Compound  Space group  Functional  Volume per atom [Å³/atom]
Cu<sub>2</sub>Au<sub>2</sub>Sb  #127  r2SCAN meta-GGA  16.8